At the DFT (r2SCAN) level, Ca₂YbRuO₆ (calcium ytterbium ruthenium oxide) [P2₁/c] shows a closest Ru–O contact distance of 1.95 Å, a closest Yb–O contact distance of 2.18 Å and a closest Ca–O contact distance of 2.33 Å.
At the DFT (r2SCAN) level, the Mg-Ti-Au compound Mg₃TiAu₁₂ [P4/mmm] shows a dNN(Au–Au) of 2.88 Å, a closest Ti–Au contact distance of 2.88 Å and a closest Mg–Au contact distance of 2.90 Å.
At the DFT (r2SCAN) level, MnCoCuGe₂ (manganese cobalt copper germanide) [Pmma] shows a closest Co–Ge contact distance of 2.38 Å, a closest Mn–Ge contact distance of 2.48 Å and a dNN(Cu–Cu) of 2.52 Å.
According to DFT (r2SCAN), TbRuSi [Pnma] has a closest Ru–Si contact distance of 2.43 Å and a closest Tb–Ru contact distance of 2.92 Å.
According to DFT (r2SCAN), Y3MgNi [P21/m] has a dNN(Ni–Ni) of 2.56 Å, a closest Y–Ni contact distance of 2.67 Å and a dNN(Mg–Mg) of 3.21 Å.
At the DFT (r2SCAN) level, Sr₂PdHfO₆ (strontium palladium hafnium oxide) [Fm3̄m] shows a closest Pd–O contact distance of 1.97 Å, a closest Hf–O contact distance of 2.04 Å and a closest Sr–O contact distance of 2.84 Å.
According to r2SCAN+U, Ba4MgU3O12 [C2/m] has a closest U–O contact distance of 2.07 Å, a closest Mg–O contact distance of 2.20 Å and a closest Ba–O contact distance of 2.67 Å.
According to DFT (r2SCAN), Hf₈In₂C₃N₃ [P3̄m1] has a closest Hf–C contact distance of 2.21 Å, a closest Hf–N contact distance of 2.25 Å and a closest Hf–In contact distance of 3.08 Å.
At the DFT (r2SCAN) level, the Sc-Ti-Co-Ni compound ScTiCoNi [F4̄3m] shows a closest Sc–Co contact distance of 2.66 Å, a closest Ti–Co contact distance of 2.66 Å and a closest Ti–Ni contact distance of 2.66 Å.
According to DFT (r2SCAN), CdInSiF6 [C2] has a closest Si–F contact distance of 1.67 Å, a closest In–F contact distance of 2.42 Å and a closest Cd–F contact distance of 2.47 Å.
According to r2SCAN+rVV10, Y6SnSb2 [P-62m] has a closest Y–Sn contact distance of 3.03 Å and a closest Y–Sb contact distance of 3.11 Å.
According to DFT (r2SCAN), Ba₂EuWO₆ (barium europium tungsten oxide) [R3̄] has a closest W–O contact distance of 1.94 Å, a closest Eu–O contact distance of 2.37 Å and a closest Ba–O contact distance of 2.75 Å.